orthorhombic IrGe [Pnma] by hybrid DFT (HSE06) → unit cell volume 123.2 Å³, number of atoms in the cell 8
tetragonal MgNiPd$_2$ [P4/mmm] by hybrid DFT (HSE06) → cell volume V (4 atoms) 55.98 Å³